Calculated properties

Within a learned potential, harmonic, at constant volume, without any electrons' part, on a structure that the potential relaxed and DFT didn't, MgSiO3 (P-1, triclinic) (element: Mg) is found to have a harmonic heat capacity at 298 K by a learned potential of 80.5 J/(mol K). In the lab, MgSiO3 (enstatite, Pbca) shows a heat capacity of 82.1 J/(mol K) (298 K).
WCu4O5 (Cm, monoclinic) was studied in PET-MAD, harmonic, at constant volume, on a structure that the potential relaxed and DFT didn't, where its harmonic heat capacity at 298 K by a learned potential equals 197 J/(mol K).
Zn2La2S5 (Pnma, orthorhombic) was studied in PET-MAD, harmonic, at constant volume, on a structure that the potential relaxed and DFT didn't, where its harmonic heat capacity at 298 K by a learned potential equals 208.8 J/(mol K).
TiZrNi2La4O12 (P21/m, monoclinic) was studied in a learned potential, harmonic, at constant volume, without any electrons' part, on a structure that the potential relaxed and DFT didn't, where its harmonic heat capacity at 298 K by a learned potential equals 402 J/(mol K).
Within PET-MAD, harmonic, at constant volume, on a structure that the potential relaxed and DFT didn't, GeWO5 (P-1, triclinic) is found to have a harmonic heat capacity at 298 K by a learned potential of 124.6 J/(mol K).
AlO4N (Pca21, orthorhombic) was studied in PET-MAD, harmonic, at constant volume, on a structure that the potential relaxed and DFT didn't, where its harmonic heat capacity at 298 K by a learned potential equals 90.6 J/(mol K).
W2HfO8 (C2/m, monoclinic) was studied in a learned potential, harmonic, at constant volume, without any electrons' part, on a structure that the potential relaxed and DFT didn't, where its harmonic heat capacity at 298 K by a learned potential equals 202 J/(mol K).
Na6Fe3(PO4)4 (I-43d) (element: Na) was studied in a learned potential, harmonic, at constant volume, without any electrons' part, on a structure that the potential relaxed and DFT didn't, where its harmonic heat capacity at 298 K by a learned potential equals 510 J/(mol K).